Calculated properties

Crystal, Space group, System, Functional, Atomic volume [Å^3/atom]
K₂AcScSe₄, #10, -, r2SCAN, 31
Na₂TlBi, #225, -, r²SCAN+rVV10, 27
ZrTi₂O₆, #8, pressurized to 10 GPa, r2SCAN, 11
Cs2NpO2(SO4)2, P21/c, -, r²SCAN+U, 18
Au₂CuSnTe₄, #121, -, OFR2, 30
IrRh₂, #139, -, PET-OMat-S (machine-learned potential), 14
Sb₂S₂Se, #160, -, r²SCAN+D3(BJ), 25
Ti₃GaN, #221, -, r2SCAN, 14